Computed values

When Ti7N8 (space group P-43m) is calculated with PBEsol, the total magnetic moment is 0.00 μB/formula unit.

When Rh2TiSi (space group I4/mmm) is calculated with r2SCAN, the total magnetic moment is 0.00 μB/formula unit.

We ran LDA on platinum manganese (space group Pmma) and found that its total magnetic moment is 0.00 μB/formula unit.

When IrNi5 (space group Amm2) is calculated with r2SCAN, the total magnetic moment is 4.49 μB/formula unit.

We ran r²SCAN+rVV10 on rubidium tetrachlorocuprate(II) (space group P21/c) and found that its total magnetic moment is 1.00 μB/formula unit.

When Li2Pt (space group P6/mmm) is calculated with r2SCAN, the total magnetic moment is 0.00 μB/formula unit.

We ran r²SCAN+U+rVV10 on FeSnSe2O6 (space group P21/c) and found that its total magnetic moment is 0.00 μB/formula unit.

When TiTaCo3Ag (space group R3m) is calculated with PBEsol (remark: another spin order may be lower), the total magnetic moment is 0.69 μB/formula unit.

When PaTaC2 (space group R-3m) is calculated with r2SCAN, the total magnetic moment is 0.00 μB/formula unit.

When RbAlSi (space group C2/m) is calculated with r²SCAN+rVV10, the total magnetic moment is 0.00 μB/formula unit.

We ran r2SCAN on Ag2Te2O7 (space group Imma) and found that its total magnetic moment is 0.00 μB/formula unit.

When Cr2SnTe5 (space group P3) is calculated with r²SCAN+rVV10 (remark: the magnetic order is undecided), the total magnetic moment is 1.8 μB/formula unit.

We ran r2SCAN on ScCoSn (space group P-62m) and found that its total magnetic moment is 0.00 μB/formula unit.

When Y2Ag (space group I4/mcm) is calculated with r²SCAN+rVV10, the total magnetic moment is 1.22 μB/formula unit.

We ran r2SCAN on Ca16RhSi7O32 (space group P1) (remark: the magnetic order is undecided) and found that its total magnetic moment is 1.00 μB/formula unit.

We ran r2SCAN on LiBaYTe3 (space group Cmcm) and found that its total magnetic moment is 0.00 μB/formula unit.

We ran r²SCANh on InAsTe3 (space group P21/m) and found that its total magnetic moment is 0.00 μB/formula unit.

We ran HSEsol on K7TlCa8Bi8Cl48 (space group P-3) and found that its total magnetic moment is 0.00 μB/formula unit.

When KNp2Te6 (space group Immm) is calculated with PBEsol (remark: another spin order may be lower), the total magnetic moment is 6.50 μB/formula unit.

When CaFeNiAs2 (space group I-4m2) is calculated with HSE06 (remark: not the ground state), the total magnetic moment is 2.93 μB/formula unit.

When Ti7Sn3O20 (space group Cmmm) is calculated with r2SCAN, the total magnetic moment is 0.00 μB/formula unit.

When CaC4O4 (space group I41/amd) is calculated with r2SCAN, the total magnetic moment is 0.00 μB/formula unit.

When LuZrNi2P2 (space group P63/mmc) is calculated with r2SCAN, the total magnetic moment is 0.00 μB/formula unit.

When Zn3O2 (space group Cm) is calculated with r2SCAN, the total magnetic moment is 0.00 μB/formula unit.